Simulation summary

formula & symmetry & method & maximum zone-center phonon frequency without the nonanalytic correction [1/cm] & lowest optical phonon frequency [1/cm] & vibrational frequency of hydrogen moving in phase with its own copies [1/cm] \\
\hline
RaCaH3 & Pm-3m & r²SCAN & 1159 & 95 & 722 \\